First-principles data

NaInO₂ (#166) by PET-OMAD-S (machine-learned potential) => lowest optical phonon at the zone centre (negative if imaginary) 142.8 cm⁻¹, mean linear thermal expansion coefficient at 300 K 13.86 10⁻⁶/K, thermal expansion coefficient across the c axis at 300 K 14.80 10⁻⁶/K, thermal expansion coefficient along the c axis at 300 K 11.98 10⁻⁶/K, mean Grüneisen parameter at 300 K 1.327, heat capacity at constant pressure at 300 K 85.68 J/(mol K)
Y5Nb2O12 (C2/m), -1% biaxial strain in the (001) plane by PBEsol+DMFT => electronic heat capacity coefficient γ 3.89 mJ/(mol K²)
CaIrIn (P-62m) by r²SCAN => energy above hull 64 meV/atom, cohesive energy 4.37 eV/atom, states at Fermi level 0.38 per eV per atom, unenhanced Sommerfeld coefficient 2.70 mJ/(mol K²), density 8.92 g/cm³, formation energy with spin-orbit coupling -0.479 eV/atom
AcInIO₆ (#149) by r²SCAN => energy above hull 93 meV/atom, cohesive energy 4.36 eV/atom, states at Fermi level 0.07 per eV per atom, unenhanced Sommerfeld coefficient 1.53 mJ/(mol K²), density 6.68 g/cm³, formation energy with spin-orbit coupling -1.656 eV/atom
TaMnPt14 (P4/mmm) by r²SCAN => energy above hull 36 meV/atom, cohesive energy 6.02 eV/atom, states at Fermi level 1.06 per eV per atom, unenhanced Sommerfeld coefficient 40.0 mJ/(mol K²), density 20.13 g/cm³, formation energy with spin-orbit coupling -0.335 eV/atom
Sc₂TeS (#194) by r²SCAN => energy above hull 0.0 meV/atom, cohesive energy 5.08 eV/atom, states at Fermi level 0.31 per eV per atom, unenhanced Sommerfeld coefficient 2.92 mJ/(mol K²), density 4.93 g/cm³, formation energy with spin-orbit coupling -1.754 eV/atom
TaV5Se4 (Cmmm) by PBEsol+DMFT => electronic heat capacity coefficient γ 18.68 mJ/(mol K²)
TiPtAl5 (P4/mmm) by PBEsol+DMFT => electronic heat capacity coefficient γ 9.856 mJ/(mol K²)
Zr₅Se₄ (#87) by r²SCAN => energy above hull 107 meV/atom, cohesive energy 5.57 eV/atom, states at Fermi level 0.64 per eV per atom, unenhanced Sommerfeld coefficient 13.50 mJ/(mol K²), density 6.41 g/cm³
MgSc2Co (P4/mmm) by PBEsol+DMFT => electronic heat capacity coefficient γ 11.952 mJ/(mol K²)
Ca2N2F (C2/c) by r²SCAN => energy above hull 72 meV/atom, cohesive energy 4.69 eV/atom, states at Fermi level 0.23 per eV per atom, unenhanced Sommerfeld coefficient 2.75 mJ/(mol K²), density 2.86 g/cm³
Li₂Tl (#63) by r²SCAN => energy above hull 0.0 meV/atom, cohesive energy 2.02 eV/atom, states at Fermi level 0.27 per eV per atom, unenhanced Sommerfeld coefficient 1.92 mJ/(mol K²), density 6.38 g/cm³, formation energy with spin-orbit coupling -0.315 eV/atom
Mg₃Au₂Al (#72) by r²SCAN => energy above hull 75 meV/atom, cohesive energy 3.04 eV/atom, states at Fermi level 0.32 per eV per atom, unenhanced Sommerfeld coefficient 4.56 mJ/(mol K²), density 7.16 g/cm³, formation energy with spin-orbit coupling -0.464 eV/atom
Ca₆Cu₃Ge₅ (#8) by r²SCAN => energy above hull 23 meV/atom, cohesive energy 3.69 eV/atom, states at Fermi level 0.34 per eV per atom, unenhanced Sommerfeld coefficient 11.3 mJ/(mol K²), density 4.28 g/cm³
cubic TiC by PBEsol+DMFT at 600 K with a fixed double counting, paramagnetic => paramagnet's gap by DMFT 0.0 eV, mass enhancement by DMFT 1.00, electronic heat capacity coefficient γ by DMFT, per formula unit 0.7 mJ/(mol K²), largest instantaneous local moment along one axis by DMFT 1.49 μB, paramagnet's largest lasting local moment along one axis by DMFT 0.00 μB [measured: Sommerfeld coefficient = 0.51 mJ/(mol K²) (B1 (NaCl type))]
a-Co₀.₇₂Hf₀.₁₅Al₀.₀₇Cr₀.₀₆ by r²SCAN (remark: a learned potential made the glass) => vibrational entropy at 300 K 3.81 k_B per atom, zero-point energy 34.5 meV/atom
X1-La₂SiO₅ by r²SCAN => isochoric heat capacity (50 K) 27.2 J/(mol K), isochoric heat capacity (100 K) 69.6 J/(mol K), isochoric heat capacity (200 K) 122.4 J/(mol K), isochoric heat capacity (298 K) 149.6 J/(mol K), isochoric heat capacity (600 K) 182.4 J/(mol K), isochoric heat capacity (1000 K) 192.8 J/(mol K)
Pd₅Sb₂ (#12) by r²SCAN => energy above hull 16 meV/atom, cohesive energy 4.09 eV/atom, states at Fermi level 0.42 per eV per atom, unenhanced Sommerfeld coefficient 7.00 mJ/(mol K²), density 10.83 g/cm³, formation energy with spin-orbit coupling -0.424 eV/atom [measured: Pd5Sb2 (stibiopalladinite, P63cm): density = 10.8 g/cm³ (calculated from X-ray cell)]
L12 Ni3Pd (Pm-3m) by PBEsol+DMFT => electronic heat capacity coefficient γ 107.28 mJ/(mol K²)
HgSbP (#156) by r2SCAN+rVV10 => isochoric heat capacity (50 K) 37.5 J/(mol K), isochoric heat capacity (100 K) 56.4 J/(mol K), isochoric heat capacity (200 K) 68.7 J/(mol K), isochoric heat capacity (298 K) 72.0 J/(mol K), isochoric heat capacity (600 K) 74.1 J/(mol K), isochoric heat capacity (1000 K) 74.7 J/(mol K)
WMo₆ (#139) by r²SCAN => energy above hull 3 meV/atom, cohesive energy 5.96 eV/atom, states at Fermi level 0.56 per eV per atom, unenhanced Sommerfeld coefficient 9.24 mJ/(mol K²), density 11.49 g/cm³, formation energy with spin-orbit coupling 0.004 eV/atom
GdCoAl₂ (#65) by PBEsol+DMFT => electronic heat capacity coefficient γ 7.848 mJ/(mol K²)
LaNiAl4Ge2 (R-3m) by r²SCAN => energy above hull 0.0 meV/atom, cohesive energy 4.41 eV/atom, states at Fermi level 0.18 per eV per atom, unenhanced Sommerfeld coefficient 3.28 mJ/(mol K²), density 4.80 g/cm³
SrAu₂(SO₄)₄ (#70) by r²SCAN => vibrational entropy (50 K) 67 J/(mol K), vibrational entropy (100 K) 161 J/(mol K), vibrational entropy (200 K) 322 J/(mol K), vibrational entropy (298 K) 455 J/(mol K), vibrational entropy (600 K) 759 J/(mol K), vibrational entropy (1000 K) 1024 J/(mol K)
Rh2AuIn4 (R-3m) by r²SCAN => energy above hull 110 meV/atom, cohesive energy 3.74 eV/atom, states at Fermi level 0.41 per eV per atom, unenhanced Sommerfeld coefficient 6.72 mJ/(mol K²), density 9.74 g/cm³, formation energy with spin-orbit coupling -0.328 eV/atom
Hf₂Co (#140) by PBEsol+DMFT => electronic heat capacity coefficient γ 8.493 mJ/(mol K²)
Fr₂Pd₂AuAs₂ (#12) by r2SCAN+rVV10 => energy above hull 42 meV/atom, states at Fermi level 0.29 per eV per atom, unenhanced Sommerfeld coefficient 4.83 mJ/(mol K²), density 7.55 g/cm³, formation energy with spin-orbit coupling -0.467 eV/atom
BaRh₂GaP (#107) by r²SCAN => energy above hull 0.0 meV/atom, cohesive energy 4.81 eV/atom, states at Fermi level 0.21 per eV per atom, unenhanced Sommerfeld coefficient 2.55 mJ/(mol K²), density 7.11 g/cm³
InPO4 (I41/amd) by r²SCAN => mean linear thermal expansion coefficient at 300 K 5.804 10⁻⁶/K, thermal expansion coefficient across the c axis at 300 K 7.162 10⁻⁶/K, thermal expansion coefficient along the c axis at 300 K 3.090 10⁻⁶/K, mean Grüneisen parameter at 300 K 1.056, heat capacity at constant pressure at 300 K 100.44 J/(mol K), entropy at 298.15 K 97.08 J/(mol K)
La4Ni2InB6 (R-3m) by r²SCAN => energy above hull 21 meV/atom, cohesive energy 5.49 eV/atom, states at Fermi level 0.31 per eV per atom, unenhanced Sommerfeld coefficient 9.5 mJ/(mol K²), density 6.86 g/cm³
Ag₃Sn with Au substituted for 4 of the 18 Ag atoms and In for 2 of the 6 Sn atoms by r²SCAN => volume change on forming from the elements -5.67 %, heat of formation -0.0667 eV/atom, energy above competing phases 0.026 eV/atom
Zr₂RhIrGe₂ (#26) by r²SCAN => energy above hull 0.0 meV/atom, cohesive energy 6.27 eV/atom, states at Fermi level 0.60 per eV per atom, unenhanced Sommerfeld coefficient 8.46 mJ/(mol K²), density 10.3 g/cm³, formation energy with spin-orbit coupling -0.988 eV/atom